First-principles data

La2Tm2NiO7 [C2/m, no. 12] by PBE+U → volume of the unit cell (24 atoms) 335.5 Å³
ScGaN2 [C2/m, no. 12] by DFT-PBE → unit cell volume (16 atoms) 172.0 Å³
In5AlSb4As2 [P3m1] by r2SCAN50 → conventional cell volume 367.0 Å³, number of formula units Z 1
K4PbCTe [R3m, no. 160] by PET-OMat-S+D3(BJ) (machine-learned potential) → conventional cell volume (hexagonal axes) 842.8 Å³, number of formula units Z 3, volume per atom 40.14 Å³
TeSe7 [Pm-3m] by PET-OMAD-S (machine-learned potential) → cell volume 182.3 Å³, number of atoms in the cell 8
AlBP2 [P-4m2, no. 115] by DFT-r2SCAN → unit cell volume (4 atoms) 63.55 Å³
Au4Ga3Bi3 [P3m1, no. 156] by DFT-r2SCAN → volume of the conventional unit cell 234.9 Å³, number of formula units Z 1, volume per atom 23.49 Å³
SrPa2F11 [Ibam, no. 72] by DFT-r2SCAN → unit cell volume (56 atoms) 1037 Å³
Ta2Au [Fmmm, no. 69] by DFT-PBEsol → cell volume V (12 atoms) 206.8 Å³
NpPuS3 [Pnma] by DFT-r2SCAN → unit cell volume (20 atoms) 460.4 Å³, volume per atom 23.02 Å³
Sr-122 [I4/mmm, no. 139] by SevenNet-0 (machine-learned potential) → unit-cell volume 184.1 Å³, number of atoms in the cell 10, volume per atom 18.41 Å³
ZnGa2GeN4 [I-42m, no. 121] by DFT-HSE06 → unit cell volume 181.6 Å³, number of formula units Z 2, volume per atom 11.35 Å³
Sr3CaPd2 [C2/m, no. 12] by r2SCAN+rVV10 → unit cell volume 838.6 Å³, number of formula units Z 4
Zr3RhAl3Ge2 [P-62m, no. 189] by DFT-r2SCAN → unit cell volume 155.5 Å³, number of atoms in the cell 9, volume per atom 17.27 Å³
Sr4HfO6 [R-3c, no. 167] by r2SCAN0 → unit cell volume (hexagonal axes, 66 atoms) 1022 Å³
In4Sb [P-3m1, no. 164] by DFT-r2SCAN (remark: doubtful: differences from other cells or methods may come from unequal k-meshes, smearings or other settings) → unit cell volume (Z = 1) 134.5 Å³